DFT results

Crystal  Space group  System  Functional  Remark  Result
hexagonal La2O3  P-3m1  vacancy of La next to interstitial H  r²SCAN  the host may rearrange around v_La–H_i(0)  charge-state transition level (2-/0) referenced to the VBM 0.65 eV
InVO₂(SeO₃)₂  Pm  -  r²SCAN  -  minimum vanadium–oxygen bond distance d_min 1.58 Å; minimum selenium–oxygen bond distance d_min 1.69 Å; minimum indium–oxygen bond distance d_min 2.12 Å
Mg₂Rh₅Si₃  Cmc2₁  -  r²SCAN  -  DOS(E_F) 0.41 per eV per atom
Sr₃Pt₄Sb₄  Immm  -  r²SCAN+rVV10  -  unscreened intraband plasma energy 3.60 eV; minimum principal-axis bare plasma energy ħω_p,min 2.96 eV; lowest bulk plasmon energy 13.50 eV; fraction of incident sunlight absorbed by an opaque specimen 52 %; luminous transmittance of a 10 nm thick film 44 %; width of the photon-energy range with hyperbolic dispersion 0.00 eV
ZrPd₅Zn₄  P4/mmm  -  r²SCAN  -  mean net atomic charge of Zr from Bader analysis 1.41 e; mean net atomic charge of Pd from Bader analysis -0.65 e; mean net atomic charge of Zn from Bader analysis 0.46 e
BaAu₅  P6/mmm  (112̄1) slab, outermost layer a half layer of Au, subsurface BaAu₄  r²SCAN  -  shift of the outer Au atoms toward the vacuum, relative to the slab midplane -0.54 Å
Y₆Ru₄ZnCd  P4/mmm  under uniaxial strain of -1.5% in the [001] direction  r²SCAN  -  mean transverse strain ε_trans 0.410 %
SrCaMgAsSb  Cmc2₁  (100) slab, 6.7 Å thick  PBEsol  -  surface energy 0.89 J m⁻²
Co₃Pt₁₂Cu  P4/mmm  -  r²SCAN  -  computed E_g^SOC 0.00 eV
Cr₃Ni₇  C2/m  -  r²SCAN  -  mean atomic volume 11.1 Å3/atom
Y₄AsP₂Se  P2/m  -  PBEsol  -  lowest optical phonon frequency at Γ (imaginary shown as negative) 102.1 cm⁻¹
BaAg₂Al₆  P4/mmm  -  r²SCAN  -  C_abs/V of a small sphere in water (400–700 nm) 8.1 μm²/μm³; C_abs/V of a small sphere in water (700–1350 nm) 2.4 μm²/μm³